{"formula": "SrCoO3 (strontium cobaltite)", "sg": "C2221", "xc": "r2SCAN+U", "electron density-of-states effective mass [m0]": 3.8, "conduction-band effective DOS at room temperature [cm⁻³]": 1.9e+20, "spacing of the two lowest conduction bands in the spin channel of the CBM [eV]": 0.25, "effective mass (holes) [m0]": 12, "effective hole mass for density of states calculations [m0]": 20, "VB effective density of states at room temperature [cm⁻³]": 2.2e+21}
{"formula": "ZnMn2SnO6", "sg": "R3", "xc": "r2SCAN+U", "electron density-of-states effective mass [m0]": 2.6, "conduction-band effective DOS at room temperature [cm⁻³]": 1.1e+20, "spacing of the two lowest conduction bands in the spin channel of the CBM [eV]": 0.37, "separation between the spin-up and spin-down conduction band minima [eV]": 1.26, "effective mass (holes) [m0]": 1.4, "effective hole mass for density of states calculations [m0]": 2.3}
{"formula": "BaSr3Bi2O", "sg": "I4mm", "xc": "r2SCAN+rVV10", "electron density-of-states effective mass [m0]": 0.29, "conduction-band effective DOS at room temperature [cm⁻³]": 4e+18, "gap to the next-higher conduction band [eV]": 0.61, "effective mass (holes) [m0]": 0.33, "effective hole mass for density of states calculations [m0]": 1.3, "VB effective density of states at room temperature [cm⁻³]": 3.6e+19}
{"formula": "CrF6Fr2Rb", "sg": "Fm-3m", "xc": "r2SCAN+U", "electron density-of-states effective mass [m0]": 5.5, "conduction-band effective DOS at room temperature [cm⁻³]": 3.2e+20, "spacing of the two lowest conduction bands in the spin channel of the CBM [eV]": 0.00, "separation between the spin-up and spin-down conduction band minima [eV]": 0.81, "effective hole mass for density of states calculations [m0]": 38, "VB effective density of states at room temperature [cm⁻³]": 5.9e+21}
{"formula": "AsGeNaO5", "sg": "C2/c", "xc": "r²SCAN", "electron density-of-states effective mass [m0]": 0.38, "conduction-band effective DOS at room temperature [cm⁻³]": 5.8e+18, "gap to the next-higher conduction band [eV]": 1.98, "effective mass (holes) [m0]": 4.0, "effective hole mass for density of states calculations [m0]": 7.6, "VB effective density of states at room temperature [cm⁻³]": 5.3e+20}
{"formula": "Cl6OsRbTl", "sg": "C2", "xc": "r2SCAN+rVV10", "electron density-of-states effective mass [m0]": 12, "conduction-band effective DOS at room temperature [cm⁻³]": 1.1e+21, "spacing of the two lowest conduction bands in the spin channel of the CBM [eV]": 0.00, "effective hole mass for density of states calculations [m0]": 14, "VB effective density of states at room temperature [cm⁻³]": 1.3e+21, "separation of the two highest valence bands in the VBM spin channel [eV]": 0.03}
{"formula": "Co2CsO6Pa", "sg": "Cmcm", "xc": "r2SCAN+U", "electron density-of-states effective mass [m0]": 10, "conduction-band effective DOS at room temperature [cm⁻³]": 8e+20, "spacing of the two lowest conduction bands in the spin channel of the CBM [eV]": 0.00, "effective mass (holes) [m0]": 2.2, "effective hole mass for density of states calculations [m0]": 4.3, "VB effective density of states at room temperature [cm⁻³]": 2.2e+20}
{"formula": "C12H16N2O4", "sg": "P21/c", "xc": "r2SCAN+rVV10", "electron density-of-states effective mass [m0]": 12, "conduction-band effective DOS at room temperature [cm⁻³]": 1e+21, "gap to the next-higher conduction band [eV]": 0.00, "effective mass (holes) [m0]": 4.3, "effective hole mass for density of states calculations [m0]": 4.3, "VB effective density of states at room temperature [cm⁻³]": 2.2e+20}
{"formula": "CaKNaSn", "sg": "F-43m", "xc": "r²SCAN", "electron density-of-states effective mass [m0]": 1.1, "conduction-band effective DOS at room temperature [cm⁻³]": 3e+19, "gap to the next-higher conduction band [eV]": 0.09, "effective mass (holes) [m0]": 1.4, "effective hole mass for density of states calculations [m0]": 2.5, "VB effective density of states at room temperature [cm⁻³]": 1e+20}
{"formula": "K3LiNp2O6", "sg": "C2/m", "xc": "r²SCAN", "electron density-of-states effective mass [m0]": 15, "conduction-band effective DOS at room temperature [cm⁻³]": 1.5e+21, "spacing of the two lowest conduction bands in the spin channel of the CBM [eV]": 0.00, "effective mass (holes) [m0]": 48, "effective hole mass for density of states calculations [m0]": 25, "VB effective density of states at room temperature [cm⁻³]": 3.1e+21}
{"formula": "Ba2Re6S11", "sg": "R-3c", "xc": "r²SCAN", "electron density-of-states effective mass [m0]": 9.6, "conduction-band effective DOS at room temperature [cm⁻³]": 7.5e+20, "gap to the next-higher conduction band [eV]": 0.00, "effective mass (holes) [m0]": 1.5, "effective hole mass for density of states calculations [m0]": 2.4, "VB effective density of states at room temperature [cm⁻³]": 9.3e+19}
{"formula": "C4H10N12O8", "sg": "C2/c", "xc": "r2SCAN+rVV10", "electron density-of-states effective mass [m0]": 13, "conduction-band effective DOS at room temperature [cm⁻³]": 1.2e+21, "gap to the next-higher conduction band [eV]": 0.00, "effective mass (holes) [m0]": 2.5, "effective hole mass for density of states calculations [m0]": 3.4, "VB effective density of states at room temperature [cm⁻³]": 1.6e+20}